{"formula": "SrSn(PO4)2", "sg": "C2/c", "case": "Sn on the Sr site", "xc": "r2SCAN with HSE06 band edges", "remark": "further charges may be stable", "transition level above valence band (+2/+1) [eV]": 1.45, "transition level below conduction band (+2/+1) [eV]": 4.38, "transition level above valence band (+1/0) [eV]": 1.50, "transition level below conduction band (+1/0) [eV]": 4.32}
{"formula": "AgCu2PS4", "sg": "I-42m", "case": "Cu vacancy", "xc": "r2SCAN with HSE06 band edges", "transition level above valence band (0/-1) [eV]": 0.10, "transition level below conduction band (0/-1) [eV]": 2.43}
{"formula": "AgPS", "sg": "Pnma", "case": "P vacancy", "xc": "DD-RSH-CAM", "transition level above valence band (+1/0) [eV]": 0.55, "transition level below conduction band (+1/0) [eV]": 0.44, "transition level above valence band (0/-1) [eV]": 0.74, "transition level below conduction band (0/-1) [eV]": 0.26}
{"formula": "NdGa3(BO3)4", "sg": "R32", "case": "B vacancy, site 9e at 0.44 0 0.5", "xc": "r2SCAN with HSE06 band edges", "remark": "4f levels left out", "transition level above valence band (+3/+2) [eV]": 0.21, "transition level below conduction band (+3/+2) [eV]": 6.43, "transition level above valence band (+2/+1) [eV]": 1.19, "transition level below conduction band (+2/+1) [eV]": 5.46, "transition level above valence band (+1/0) [eV]": 1.96, "transition level below conduction band (+1/0) [eV]": 4.68}
{"formula": "non-crystalline O63.64Zr18.18Al18.18", "case": "interstitial C, mean value for the sites sampled", "xc": "HSE06", "remark": "this method failed its lab check; a learned potential made the glass", "transition level above valence band (+2/0) [eV]": 3.45, "transition level below conduction band (+2/0) [eV]": 1.82, "transition level above valence band (0/-2) [eV]": 3.59, "transition level below conduction band (0/-2) [eV]": 1.68, "transition level above valence band (-2/-4) [eV]": 4.22, "transition level below conduction band (-2/-4) [eV]": 1.05}
{"formula": "YWN3", "sg": "P21/m", "case": "interstitial N", "xc": "r2SCAN with HSE06 band edges", "remark": "further charges may be stable", "transition level above valence band (-1/-3) [eV]": 2.13, "transition level below conduction band (-1/-3) [eV]": 0.26}
{"formula": "anatase titanium(IV) oxide", "case": "defect pair of the O vacancy and Y at the Ti position", "xc": "r2SCAN", "remark": "Y_Ti–v_O(+1) is lower with its parts further apart", "transition level above valence band (+2/+1) [eV]": 0.08}
{"formula": "Zn3TeS2", "sg": "Cc", "case": "Ni on Zn's site, site 4a at 0.04 0.4 0.03", "xc": "r2SCAN with HSE06 band edges", "transition level above valence band (+1/0) [eV]": 0.14, "transition level below conduction band (+1/0) [eV]": 2.43, "transition level above valence band (0/-1) [eV]": 1.70, "transition level below conduction band (0/-1) [eV]": 0.88}
{"formula": "RbYO2", "sg": "R-3m", "case": "N at the O position", "xc": "r2SCAN with HSE06 band edges", "transition level above valence band (+1/0) [eV]": 1.42, "transition level below conduction band (+1/0) [eV]": 3.74}
{"formula": "Hf3GeO8", "sg": "I-42m", "case": "O vacancy, site 8i at 0.21 0.21 0.41", "xc": "r2SCAN with HSE06 band edges", "transition level above valence band (+2/0) [eV]": 2.88, "transition level below conduction band (+2/0) [eV]": 3.50}
{"formula": "SrBe2N2", "sg": "I4/mcm", "case": "interstitial Sr", "xc": "HSE06", "transition level above valence band (+2/+1) [eV]": 2.49, "transition level below conduction band (+2/+1) [eV]": 0.58, "transition level above valence band (+1/0) [eV]": 2.89, "transition level below conduction band (+1/0) [eV]": 0.17}
{"formula": "antifluorite disodium selenide", "case": "O at the Se position", "xc": "r2SCAN+rVV10 with HSE06 band edges", "transition level above valence band (+1/0) [eV]": 0.60, "transition level below conduction band (+1/0) [eV]": 2.44}